Computed values

Within DFT (r2SCAN), NaY4Se5 (sodium yttrium selenide) (Immm, No. 71) is found to have a rigidity modulus of 40 GPa and an E-modulus of 100 GPa.
Within DFT (r2SCAN), Y4CPSe2 (P2/m, No. 10) is found to have a rigidity modulus of 64.7 GPa, an E-modulus of 158 GPa, a Poisson's ratio of 0.22, a mass density of 5.28 g/cm^3, a bulk modulus under hydrostatic loading of 92.9 GPa and an A^U of 0.29.
Within DFT (r2SCAN), Y6GaSi2 (Immm) is found to have a rigidity modulus of 40.2 GPa, an E-modulus of 99.4 GPa, a Poisson's ratio of 0.24, a mass density of 4.72 g/cm^3 and a bulk modulus under hydrostatic loading of 62.7 GPa.
Within r2SCAN+U, Sr9Cr5O18 (strontium chromium oxide) (Cmc21, No. 36) is found to have a rigidity modulus of 69.0 GPa, an E-modulus of 173 GPa, a Poisson's ratio of 0.25, a mass density of 5.06 g/cm^3, a bulk modulus under hydrostatic loading of 117 GPa and an A^U of 0.05.
Within DFT (r2SCAN), ZrNb2B6 (zirconium niobium boride) (P6/mmm, No. 191) is found to have a rigidity modulus of 219 GPa, an E-modulus of 520 GPa, a Poisson's ratio of 0.19, a mass density of 6.60 g/cm^3, a bulk modulus under hydrostatic loading of 276 GPa and an A^U of 0.26.
Within DFT (r2SCAN), Hf2Nb2C3 (C2/m) is found to have a rigidity modulus of 146 GPa and an E-modulus of 359 GPa.
intermetallic CaLaPt2 (Amm2, No. 38) was studied in DFT (r2SCAN), where its rigidity modulus equals 29.4 GPa, its E-modulus equals 78.5 GPa, its Poisson's ratio equals 0.34, its mass density equals 9.83 g/cm^3, its bulk modulus under hydrostatic loading equals 79.5 GPa and its A^U equals 0.47.
CaSn(SO4)2 (P-3m1, No. 164) was studied in DFT (r2SCAN), where its rigidity modulus equals 17.6 GPa, its E-modulus equals 48.5 GPa, its Poisson's ratio equals 0.38, its mass density equals 3.28 g/cm^3, its bulk modulus under hydrostatic loading equals 65.2 GPa and its A^U equals 4.4.
Within DFT (r2SCAN), Sr3Ag4Ge2 (strontium silver germanide) (C2/m, No. 12) is found to have a rigidity modulus of 20.2 GPa, an E-modulus of 52.9 GPa, a Poisson's ratio of 0.31, a mass density of 5.90 g/cm^3, a bulk modulus under hydrostatic loading of 44.1 GPa and an A^U of 0.56.
Within r2SCAN+rVV10, Tl2In2Ga2Te9 (P-4) is found to have a rigidity modulus of 16 GPa and an E-modulus of 39 GPa.
Na3SmBr6 (sodium samarium bromide) (R3, No. 146) was studied in DFT (r2SCAN), where its rigidity modulus equals 8 GPa and its E-modulus equals 21 GPa.
Within DFT (r2SCAN), Zr5Fe4Zn (P4/mmm) is found to have a rigidity modulus of 47.0 GPa, an E-modulus of 125 GPa, a Poisson's ratio of 0.33, a mass density of 7.40 g/cm^3, a bulk modulus under hydrostatic loading of 120 GPa and an A^U of 0.51.
Within DFT (r2SCAN), Gd4Zr3O12 (gadolinium zirconium oxide) (P-1, No. 2) is found to have a rigidity modulus of 77.5 GPa, an E-modulus of 201 GPa, a Poisson's ratio of 0.30, a mass density of 6.99 g/cm^3, a bulk modulus under hydrostatic loading of 165 GPa and an A^U of 0.22.
Within r2SCAN+rVV10, Ba6As3P (P21/c) is found to have a rigidity modulus of 6.5 GPa, an E-modulus of 18.2 GPa, a Poisson's ratio of 0.39, a mass density of 4.49 g/cm^3, a bulk modulus under hydrostatic loading of 26.7 GPa and an A^U of 11.
CsSe4 (cesium selenide) (P21/c, No. 14) was studied in r2SCAN+rVV10, where its rigidity modulus equals 9 GPa and its E-modulus equals 23 GPa.
RuIrBe2GaGe (P4mm, No. 99) was studied in DFT (r2SCAN), where its rigidity modulus equals 126 GPa and its E-modulus equals 313 GPa.
intermetallic ZrTa4Nb5 (P4/mmm, No. 123) was studied in DFT (r2SCAN), where its rigidity modulus equals 42.6 GPa, its E-modulus equals 118 GPa, its Poisson's ratio equals 0.38, its mass density equals 11.5 g/cm^3, its bulk modulus under hydrostatic loading equals 168 GPa and its A^U equals 0.17.
Within r2SCAN+rVV10, SrGa2As2 (strontium gallium arsenide) (R-3m, No. 166) is found to have a rigidity modulus of 42 GPa and an E-modulus of 103 GPa.
Within DFT (r2SCAN), Sr2AgGe2 (C2/m) is found to have a rigidity modulus of 28.4 GPa, an E-modulus of 69.5 GPa, a Poisson's ratio of 0.23, a mass density of 5.32 g/cm^3, a bulk modulus under hydrostatic loading of 39.4 GPa and an A^U of 0.59.
Within r2SCAN+rVV10, Be2GaAlSbAsTe2 (P21, No. 4) is found to have a rigidity modulus of 40 GPa and an E-modulus of 99 GPa.
HfTiZnN (hafnium titanium zinc nitride) (Cmcm, No. 63) was studied in DFT (r2SCAN), where its rigidity modulus equals 114 GPa, its E-modulus equals 280 GPa, its Poisson's ratio equals 0.22, its mass density equals 9.30 g/cm^3, its bulk modulus under hydrostatic loading equals 168 GPa and its A^U equals 0.12.
Li2GeF6 (P321, No. 150) was studied in r2SCAN+rVV10, where its rigidity modulus equals 31 GPa and its E-modulus equals 78 GPa.
Within DFT (r2SCAN), LaPd2Ga5 (Immm) is found to have a rigidity modulus of 40.1 GPa, an E-modulus of 106 GPa, a Poisson's ratio of 0.32, a mass density of 7.87 g/cm^3, a bulk modulus under hydrostatic loading of 96.7 GPa and an A^U of 0.29.
Within DFT (r2SCAN), A15 V3Ge (Pm-3n, No. 223) (non-spin-polarized) is found to have a rigidity modulus of 55.7 GPa and an E-modulus of 153 GPa.
Within r2SCAN+rVV10, CaMgSnAs2 (calcium magnesium tin arsenide) (Cmc21, No. 36) is found to have a rigidity modulus of 24.8 GPa, an E-modulus of 62.7 GPa, a Poisson's ratio of 0.26, a mass density of 4.29 g/cm^3, a bulk modulus under hydrostatic loading of 43.9 GPa and an A^U of 0.53.
Within DFT (r2SCAN), intermetallic W2RhPt (Pmm2, No. 25) is found to have a rigidity modulus of 172 GPa, an E-modulus of 439 GPa, a Poisson's ratio of 0.27, a mass density of 18.5 g/cm^3, a bulk modulus under hydrostatic loading of 320 GPa and an A^U of 0.15.
Within r2SCAN+rVV10, Y4CoSc3W4O24 (Cc, No. 9) is found to have a rigidity modulus of 88 GPa and an E-modulus of 227 GPa.
Within DFT (r2SCAN), intermetallic Mg2Rh3In (P-3m1, No. 164) is found to have a rigidity modulus of 75 GPa and an E-modulus of 191 GPa.
Within DFT (r2SCAN), Hf4NiP (hafnium nickel phosphide) (P4/mcc, No. 124) is found to have a rigidity modulus of 68.8 GPa, an E-modulus of 179 GPa, a Poisson's ratio of 0.30, a mass density of 12.5 g/cm^3, a bulk modulus under hydrostatic loading of 147 GPa and an A^U of 0.33.
LaNiAs2 (lanthanum nickel arsenide) (I-4m2, No. 119) was studied in DFT (r2SCAN), where its rigidity modulus equals 60.0 GPa, its E-modulus equals 150 GPa, its Poisson's ratio equals 0.25, its mass density equals 7.03 g/cm^3, its bulk modulus under hydrostatic loading equals 99.1 GPa and its A^U equals 0.12.
Cu2HgO4 (copper mercury oxide) (I41/a, No. 88) was studied in DFT (r2SCAN), where its rigidity modulus equals 43 GPa and its E-modulus equals 118 GPa.
Within r2SCAN+rVV10, BiSeCl (Pnma, No. 62) is found to have a rigidity modulus of 13.7 GPa, an E-modulus of 35.3 GPa, a Poisson's ratio of 0.28, a mass density of 6.74 g/cm^3, a bulk modulus under hydrostatic loading of 23.4 GPa and an A^U of 2.6.